Within r2SCAN meta-GGA, RhSF (space group P2/m) is found to have a magnetic moment of 0.00 μB/atom.

NbVBr<sub>6</sub> (niobium vanadium bromide) (space group P-31m) (at the lattice parameters of NbVI<sub>6</sub>) was studied in r2SCAN+D3(BJ), where its magnetic moment equals 0.25 μB/atom.

Sr<sub>4</sub>Ni<sub>3</sub>O<sub>9</sub> (strontium nickel oxide) (space group P321) was studied in r2SCAN+U, where its magnetic moment equals 0.04 μB/atom.

Within HLE17, intermetallic Pt<sub>3</sub>PdNi<sub>4</sub> (space group P4mm) is found to have a magnetic moment of 0.50 μB/atom.

Within HSE06 hybrid DFT, Ir2B (space group P42/mnm) is found to have a magnetic moment of 0.24 μB/atom.

Al<sub>4</sub>Cr<sub>2</sub>O<sub>9</sub> (aluminum chromium oxide) (space group P-3c1) was studied in r2SCAN+U, where its magnetic moment equals 0.00 μB/atom.

Within r2SCAN+rVV10, ScSI (space group Pmmn) is found to have a magnetic moment of 0.00 μB/atom.

Ca2GaGeN (space group P21/m) was studied in r2SCAN meta-GGA (remark: the magnetic order is undecided), where its magnetic moment equals 0.05 μB/atom.